- Eu$_5$V$_3$O$_7$S$_6$ [Pmmn]: DFT-r2SCAN electron occupation of the 5d subshell per europium atom 1.2, E$_F$-referenced center of mass of the occupied Eu 5d partial DOS -3.54 eV, electron occupation of the 4f subshell per europium atom 6.4, E$_F$-referenced center of mass of the occupied Eu 4f partial DOS -0.92 eV, electron occupation of the 3d subshell per vanadium atom 3.2, E$_F$-referenced center of mass of the occupied V 3d partial DOS -3.02 eV
- MnNiPdAl [F-43m]: DFT-r2SCAN electron occupation of the 3p subshell per aluminum atom 2.6, E$_F$-referenced center of mass of the occupied Al 3p partial DOS -3.78 eV
- Sc6Ge2PTe3 [C2/m]: DFT-r2SCAN electron occupation of the 3d subshell per scandium atom 1.8, E$_F$-referenced center of mass of the occupied Sc 3d partial DOS -2.61 eV, electron occupation of the 4s subshell per germanium atom 1.5, E$_F$-referenced center of mass of the occupied Ge 4s partial DOS -8.55 eV, electron occupation of the 4p subshell per germanium atom 3.5, E$_F$-referenced center of mass of the occupied Ge 4p partial DOS -2.05 eV
- BaCaBi$_4$O$_8$ [R3m]: DFT-r2SCAN electron occupation of the 2p subshell per oxygen atom 5.1, normalized first moment of the occupied O 2p projected density of states about the VBM -2.92 eV
- Ni3BAs [C2/m]: DFT-r2SCAN electron occupation of the 4p subshell per arsenic atom 3.6, E$_F$-referenced center of mass of the occupied As 4p partial DOS -5.04 eV
- La$_2$Pt$_6$Si [P-3m1]: DFT-r2SCAN electron occupation of the 3p subshell per silicon atom 2.7, E$_F$-referenced center of mass of the occupied Si 3p partial DOS -4.88 eV
- Sc$_3$IrGa$_3$Sn$_2$ [P-62m]: DFT-r2SCAN electron occupation of the 4p subshell per gallium atom 2.3, E$_F$-referenced center of mass of the occupied Ga 4p partial DOS -4.12 eV, electron occupation of the 5s subshell per tin atom 1.3, E$_F$-referenced center of mass of the occupied Sn 5s partial DOS -8.36 eV, electron occupation of the 5p subshell per tin atom 3.1, E$_F$-referenced center of mass of the occupied Sn 5p partial DOS -3.27 eV
- CrRhIr$_6$ [P4/mmm]: DFT-r2SCAN electron occupation of the 3d subshell per chromium atom 5.0, E$_F$-referenced center of mass of the occupied Cr 3d partial DOS -2.49 eV, electron occupation of the 4d subshell per rhodium atom 8.1, E$_F$-referenced center of mass of the occupied Rh 4d partial DOS -3.46 eV, electron occupation of the 5d subshell per iridium atom 7.8, E$_F$-referenced center of mass of the occupied Ir 5d partial DOS -3.79 eV